crystal  symmetry  theory  result
Hf$_2$ZnGa  Fm$\bar{3}$m, cubic  PET-MAD-S 1.6 (machine-learned potential)  cell volume V 282.6 Å³; number of formula units Z 4
MgHfZrPd  P4mm, tetragonal  DFT-LDA  cell volume V 75.26 Å³; number of formula units Z 1
FrCsNaSb  P-3m1  B1WC  cell volume V (8 atoms) 359.9 Å³
BaHfN2  P4/nmm  DFT (r2SCAN)  cell volume V 143.4 Å³; number of atoms in the cell 8
SnPtS$_4$  P2/m, monoclinic  PET-MAD-S 1.6+D3(BJ) (machine-learned potential)  cell volume V 124.4 Å³; number of atoms in the cell 6; volume per atom 20.74 Å³
CaClI  C2/m, monoclinic  HSE06+D3  cell volume V (12 atoms) 430.4 Å³
TiTaN  P3m1, trigonal  DFT (r2SCAN)  cell volume V 38.34 Å³; number of formula units Z 1; volume per atom 12.78 Å³
In$_4$AlN$_2$Sb$_3$  R3m, rhombohedral  DFT (PBEsol)  cell volume V (hexagonal axes, Z = 3) 767.9 Å³
La$_6$Sb$_3$SeS$_2$  C2/m, monoclinic  MACE-MPA-0 (machine-learned potential)  cell volume V 743.5 Å³; number of formula units Z 2
Mg2Cd5STe6  Cm  PET-OMAD-S (machine-learned potential)  cell volume V 906.2 Å³; number of formula units Z 2; volume per atom 32.37 Å³
CuGePSe  R3m, rhombohedral  DFT (r2SCAN)  cell volume V (hexagonal axes) 244.9 Å³; number of formula units Z 3; volume per atom 20.41 Å³
chalcopyrite-type copper indium telluride  -  HSE06+D3  cell volume V (16 atoms) 463.5 Å³